Computed values

Compound; Space group; Method; Lowest of the three principal plasma energies [eV]; Principal plasma energy ratio ħω_p,mid/ħω_p,max; Flat-surface solar absorptance [%]
Bi1 Te3 Y4; R-3m, #166; r2SCAN+D4; 3.94; 1; 52